With rVV10, we obtain for Cu2TeBr6 (R-3) a unit-cell volume (hexagonal axes, 27 atoms) of 770.9 Å³ and a volume per atom of 28.55 Å³.